DFT results

compound & space group & system & method & remark & result \\
\hline
orthorhombic La$_{2}$Zn$_{3}$Ge & Pmm2, No. 25 & - & r²SCAN & - & energy above the convex hull 32 meV per atom; cohesive energy of the solid 3.27 eV atom⁻¹; density of states at the Fermi level 0.66 per eV per atom; γ$_{band}$ 9.30 mJ/(mol K²); crystallographic density D$_{x}$ 6.45 g cm⁻³ \\
orthorhombic Sc$_{6}$Co$_{2}$As & Immm, No. 71 & - & r²SCAN & - & energy above the convex hull 82 meV per atom; cohesive energy of the solid 4.47 eV atom⁻¹; density of states at the Fermi level 0.60 per eV per atom; γ$_{band}$ 12.78 mJ/(mol K²); crystallographic density D$_{x}$ 4.42 g cm⁻³ \\
triclinic MgGaAlTe$_{2}$Se$_{2}$ & P1, No. 1 & - & r2SCAN+rVV10 & - & constant-volume heat capacity (Cv, 50 K) 61.6 J/(mol K); constant-volume heat capacity (Cv, 100 K) 109.9 J/(mol K); constant-volume heat capacity (Cv, 200 K) 149.8 J/(mol K); constant-volume heat capacity (Cv, 298 K) 162.4 J/(mol K); constant-volume heat capacity (Cv, 600 K) 171.5 J/(mol K); constant-volume heat capacity (Cv, 1000 K) 173.6 J/(mol K) \\
FeCr2S4 & C2/m & -0.8% biaxial strain in the (001) plane & PBEsol+DMFT & - & electronic specific heat coefficient 18.494 mJ/(mol K²) \\
Sr3BiO6 & R-3 & - & r²SCAN & - & energy above the convex hull 91 meV per atom; cohesive energy of the solid 4.65 eV atom⁻¹; density of states at the Fermi level 0.70 per eV per atom; γ$_{band}$ 16.5 mJ/(mol K²); crystallographic density D$_{x}$ 5.40 g cm⁻³; energy of formation including the spin-orbit interaction -2.132 eV atom⁻¹ \\
orthorhombic CdVO$_{3}$ & Pnma, No. 62 & - & r2SCAN+U & - & phonon entropy at 50 K 9.5 J/(mol K); phonon entropy at 100 K 30.5 J/(mol K); phonon entropy at 200 K 72.0 J/(mol K); phonon entropy at 298 K 106.5 J/(mol K); phonon entropy at 600 K 181.0 J/(mol K); phonon entropy at 1000 K 242.0 J/(mol K) \\
2H-VSe2 & P63/mmc & sheet, 2 layers & PBEsol+DMFT & - & electronic specific heat coefficient 16.809 mJ/(mol K²) \\
Ga5AsSb4 & I-4m2 & - & GGA-PBEsol & - & lowest optical phonon frequency at Γ (imaginary shown as negative) 39.06 cm^-1; linear CTE α$_{avg}$ (300 K) 5.507 ppm/°C; average Grüneisen parameter at 300 K 0.625; C$_{p}$ at 300 K 237.8 J/(mol K); S at 298.15 K 384.8 J/(mol K) \\
hexagonal NaBaCe$_{2}$(CO$_{3}$)$_{4}$F & P6$_{3}$/mmc, No. 194 & - & r2SCAN+U & - & phonon entropy at 50 K 40 J/(mol K); phonon entropy at 100 K 136 J/(mol K); phonon entropy at 200 K 307 J/(mol K); phonon entropy at 298 K 435 J/(mol K); phonon entropy at 600 K 710 J/(mol K); phonon entropy at 1000 K 947 J/(mol K) \\
cubic Ca$_{3}$Pt$_{4}$Al$_{4}$ & I$\bar{4}$3m, No. 217 & - & r²SCAN & - & energy above the convex hull 70 meV per atom; cohesive energy of the solid 4.94 eV atom⁻¹; density of states at the Fermi level 0.46 per eV per atom; γ$_{band}$ 11.8 mJ/(mol K²); crystallographic density D$_{x}$ 7.33 g cm⁻³; energy of formation including the spin-orbit interaction -0.979 eV atom⁻¹ \\
monoclinic NaSmCoWO$_{6}$ & P2$_{1}$, No. 4 & - & r2SCAN+U & - & phonon entropy at 50 K 14 J/(mol K); phonon entropy at 100 K 54 J/(mol K); phonon entropy at 200 K 140 J/(mol K); phonon entropy at 298 K 212 J/(mol K); phonon entropy at 600 K 364 J/(mol K); phonon entropy at 1000 K 485 J/(mol K) \\
tetragonal Pd$_{5}$HgSe & P4/mmm, No. 123 & - & r²SCAN & - & energy above the convex hull 0.0 meV per atom; cohesive energy of the solid 3.59 eV atom⁻¹; density of states at the Fermi level 0.33 per eV per atom; γ$_{band}$ 5.39 mJ/(mol K²); crystallographic density D$_{x}$ 11.62 g cm⁻³; energy of formation including the spin-orbit interaction -0.241 eV atom⁻¹ \\
trigonal InRhIrO$_{6}$ & P$\bar{3}$1c, No. 163 & - & r²SCAN & - & energy above the convex hull 100 meV per atom; cohesive energy of the solid 4.63 eV atom⁻¹; density of states at the Fermi level 0.21 per eV per atom; γ$_{band}$ 4.50 mJ/(mol K²); crystallographic density D$_{x}$ 8.09 g cm⁻³; energy of formation including the spin-orbit interaction -1.082 eV atom⁻¹ \\
tetragonal CaMgAl$_{3}$ & I$\bar{4}$m2, No. 119 & - & r²SCAN & - & energy above the convex hull 23 meV per atom; cohesive energy of the solid 3.12 eV atom⁻¹; density of states at the Fermi level 0.23 per eV per atom; γ$_{band}$ 2.70 mJ/(mol K²); crystallographic density D$_{x}$ 2.17 g cm⁻³ \\
orthorhombic Ba$_{3}$PdAu$_{3}$ & Imm2, No. 44 & - & r²SCAN & - & energy above the convex hull 12 meV per atom; cohesive energy of the solid 3.68 eV atom⁻¹; density of states at the Fermi level 0.50 per eV per atom; γ$_{band}$ 8.19 mJ/(mol K²); crystallographic density D$_{x}$ 8.50 g cm⁻³; energy of formation including the spin-orbit interaction -0.743 eV atom⁻¹ \\
orthorhombic IrCuZn$_{2}$ & Pmmn, No. 59 & - & r²SCAN & - & energy above the convex hull 25 meV per atom; cohesive energy of the solid 3.70 eV atom⁻¹; density of states at the Fermi level 0.26 per eV per atom; γ$_{band}$ 2.44 mJ/(mol K²); crystallographic density D$_{x}$ 12.25 g cm⁻³; energy of formation including the spin-orbit interaction -0.195 eV atom⁻¹ \\
orthorhombic Y$_{3}$Ir$_{4}$P$_{4}$ & Immm, No. 71 & - & r²SCAN & - & energy above the convex hull 18 meV per atom; cohesive energy of the solid 6.22 eV atom⁻¹; density of states at the Fermi level 0.27 per eV per atom; γ$_{band}$ 6.9 mJ/(mol K²); crystallographic density D$_{x}$ 10.17 g cm⁻³; energy of formation including the spin-orbit interaction -1.258 eV atom⁻¹ \\
tetragonal CaCoZnP & P4/nmm, No. 129 & - & r²SCAN & - & energy above the convex hull 140 meV per atom; cohesive energy of the solid 3.52 eV atom⁻¹; density of states at the Fermi level 0.44 per eV per atom; γ$_{band}$ 4.16 mJ/(mol K²); crystallographic density D$_{x}$ 4.45 g cm⁻³ \\
Ti6CoS2 & P-62m & (10-10) surface, 11.6 Å film & PBEsol+DMFT & - & electronic specific heat coefficient 36.180 mJ/(mol K²) \\
tetragonal Cs$_{3}$AgF$_{7}$ & P4/mbm, No. 127 & - & r²SCAN & - & energy above the convex hull 0.0 meV per atom; cohesive energy of the solid 3.19 eV atom⁻¹; density of states at the Fermi level 0.49 per eV per atom; γ$_{band}$ 12.8 mJ/(mol K²); crystallographic density D$_{x}$ 4.69 g cm⁻³ \\
orthorhombic Cu$_{2}$SiS$_{2}$Se & Imm2, No. 44 & - & GGA-PBEsol & - & lowest optical phonon frequency at Γ (imaginary shown as negative) 67.32 cm^-1; linear CTE α$_{avg}$ (300 K) 8.392 ppm/°C; average Grüneisen parameter at 300 K 1.077; C$_{p}$ at 300 K 134.10 J/(mol K); S at 298.15 K 179.82 J/(mol K) \\
orthorhombic CaGaSb$_{2}$ & Pbam, No. 55 & - & PET-MAD, harmonic, on a structure that the potential relaxed and DFT didn't & - & edge ratio ν$_{high}$/ν$_{low}$ of the lowest-lying vibrational band gap predicted by an ML potential (1 for a gapless spectrum) 1; E$_{ZP}$ (ML potential) 23.2 meV per atom; MLIP vibrational entropy S$_{vib}$ at 298 K 163.6 J/(mol K) \\
trigonal Cs$_{3}$Hg$_{2}$SnBr$_{9}$ & P$\bar{3}$m1, No. 164 & - & r2SCAN+rVV10 & - & energy above the convex hull 34 meV per atom; cohesive energy of the solid 2.62 eV atom⁻¹; density of states at the Fermi level 0.07 per eV per atom; γ$_{band}$ 2.4 mJ/(mol K²); crystallographic density D$_{x}$ 5.15 g cm⁻³; energy of formation including the spin-orbit interaction -1.241 eV atom⁻¹ \\
amorphous Ta$_{18.5}$Nb$_{7.8}$Si$_{2.6}$O$_{71.1}$ & - & - & r2SCAN+rVV10 & a learned potential made the glass & S$_{vib}$ at T = 300 K 2.35 k_B per atom; zero-point energy per atom 74.5 meV per atom \\